First-principles data

With DFT-PBEsol, we obtain for Pt2PdSrO6 [Cmmm] a unit cell volume of 243.9 Å³, a number of formula units Z of 2 and a volume per atom of 12.20 Å³.
Calculations on beta-W-type InNb3 with SCAN yield a unit cell volume (8 atoms) of 148.0 Å³ and a volume per atom of 18.50 Å³.
With PBEsol+D3(BJ), we obtain for HgTe [P42/mnm] a unit cell volume (8 atoms) of 281.8 Å³ and a volume per atom of 35.23 Å³.
Calculations on PdTeSe [P21/c] with SevenNet-0 (machine-learned potential) (remark: doubtful: this method may have relaxed the cell to another structure than the given one) yield a unit cell volume of 273.0 Å³ and a number of atoms in the cell of 12.
Calculations on GaAlIn2N4 [P3m1] with PET-OMAD-S (machine-learned potential) yield a unit cell volume of 105.4 Å³ and a number of atoms in the cell of 8.
With DFT-r2SCAN, we obtain for VTaNiO6 [C2/m] a unit cell volume (Z = 4) of 385.6 Å³ and a volume per atom of 10.71 Å³.
With SOGGA, we obtain for U4SbPN4 [Cmmm] a unit cell volume (20 atoms) of 327.5 Å³.
With vdW-DF-cx, we obtain for MgGeSb2O8 [C2/m] a unit cell volume of 301.1 Å³ and a number of atoms in the cell of 24.